Calculated properties

Formula	Space group	System	Functional	Remark	Result
Li2MgPd4Si	R-3m, #166	-	r2SCAN	-	E_f -0.7 eV/atom
TlUGeO5	C2/c, #15	-	r²SCAN+U	-	magnetic moment per atom 0.0 μB/atom
Na2CuAuBr6	P1, #1	-	r²SCAN+rVV10	-	average Bader volume per Na atom 10.1 Å3; average Bader volume per Cu atom 13.2 Å3; average Bader volume per Au atom 21.0 Å3; average Bader volume per Br atom 36.2 Å3
Zn2GeO4	Imma	-	HSE06	-	E_f -1.6 eV/atom
BiSb3S6	P2_1/m, #11	holes	r²SCAN+SOC	The undoped crystal's own electrons and holes change the coefficient by 10 μV/K or more up to 10¹⁹ per cm³ at 900 K, and the second set's often at heavier doping and lower temperature too. Those values hang on the gap, and on giving electrons and holes the same relaxation time. r2SCAN usually makes a gap too narrow. HSE06 gives these bands a gap of 1.24 eV	900 K Seebeck coefficient when doped to 1e+18 carriers per cubic centimeter 126 μV/K; 900 K Seebeck coefficient when doped to 1e+19 carriers per cubic centimeter 478 μV/K; 900 K Seebeck coefficient when doped to 1e+20 carriers per cubic centimeter 294 μV/K; 900 K Seebeck coefficient when doped to 1e+21 carriers per cubic centimeter 102 μV/K
VGaFe2	P4/mmm, #123	-	HSE06	-	elastic tensor component C33 459.5 GPa; elastic tensor component C44 185.0 GPa; νH 0.218; longitudinal sound speed in the polycrystalline material 7.432 km/s; transverse acoustic velocity vT in polycrystalline form 4.461 km/s; Debye temperature from elastic wave velocities 654.1 K
ScPd2Ge3	I4/mmm	-	r2SCAN	-	mean Bader effective charge QB of Sc 1.63 e; mean Bader effective charge QB of Pd -0.78 e; mean Bader effective charge QB of Ge -0.02 e
NiAl(110)/Cu2GeSe3(010) interface	-	-	r²SCAN+rVV10	-	minimum atom–atom distance between film and substrate 2.31 Å; interfacial dipole energy 0.04 eV
ZrAl5	Cmmm, #65	-	r2SCAN	-	interband ε2 at 0.5 eV 77; interband ε2 at 0.75 eV 59; interband ε2 at 1 eV 44; interband ε2 at 1.25 eV 43; interband ε2 at 1.5 eV 38; interband ε2 at 2 eV 28
Mg3PN	Pnma, #62	-	r2SCAN	-	energy separation between the two highest valence bands 0.01 eV
YPtAs	P6_3/mmc, #194	(0001) facet, top layer half a layer of Y, then Pt	r2SCAN	-	work function 2.2 eV
Cu2CoFe3(PO4)6	P1, #1	-	r²SCAN+U	-	Vzz at the Co nucleus 17.8 ×10²¹ V/m²; EFG asymmetry parameter η at the Co site 0.34; absolute value of eQV_zz/h at the cobalt nucleus 181 MHz; frequency of the uppermost Co NQR line 38.4 MHz